Calculated properties

| compound | symmetry | case | method | remark | total spin moment ms of the cell [μ_B] | maximum spin magnetic moment on a single atom [μ_B] |
|---|---|---|---|---|---|---|
| ordered Hf0.5Zr0.25Ti0.25Se2 | P2/m, monoclinic | vanadium-for-Hf substitution, 1 of 6 replaced | r²SCAN+D3(BJ) | doubtful: the moment doesn't fit the electron count, so bands are partly filled on this k-mesh | 1.468 | 1.583 |